Calculated properties

Task: estimate the r²SCAN with spin–orbit coupling result for Ba4As2O [Cmce].
Answer: r2SCAN gap with the coupling 1.04 eV

Task: estimate the r²SCAN with spin–orbit coupling result for Y3Ge6N11 [P4bm].
Answer: r2SCAN gap with the coupling 3.24 eV

Task: estimate the r²SCAN with spin–orbit coupling result for monoclinic RbCsSiO₃ [C2/m, #12].
Answer: r2SCAN gap with the coupling 4.64 eV

Task: estimate the r²SCAN with spin–orbit coupling result for monoclinic Ga₂Te₂BrCl [Cm, #8].
Answer: r2SCAN gap with the coupling 1.18 eV

Q: What does r²SCAN with spin–orbit coupling give for orthorhombic AuCs₂H [Cmcm, #63]?
A: The r2SCAN gap with the coupling is 0.58 eV.

Q: What does r²SCAN with spin–orbit coupling give for monoclinic Ca₃S₂Cl₂ [C2/m, #12]?
A: The r2SCAN gap with the coupling is 3.57 eV.

Task: estimate the r²SCAN with spin–orbit coupling result for triclinic C₈H₂₄AsGaSi₂ [P1̄, #2].
Answer: r2SCAN gap with the coupling 4.40 eV

Task: estimate the r²SCAN with spin–orbit coupling result for monoclinic Zn₃Na₂F₈ [C2/m, #12].
Answer: r2SCAN gap with the coupling 4.98 eV